Computed values

| Formula | Symmetry | Functional | Energy of mixing from MgTe and ZnTe in the P63/mmc structure [meV/atom] |
|---|---|---|---|
| Mg5ZnTe6 | P-31m | LDA | 16.65 |